{"compound": "Cd3TeS2", "space_group": "C2", "method": "Stillinger-Weber (force field)", "remark": "doubtful: the cell and its end members may not have kept one structure", "enthalpy of mixing ΔH_mix from the P3121 end members CdTe and CdS [meV/atom]": 19.10}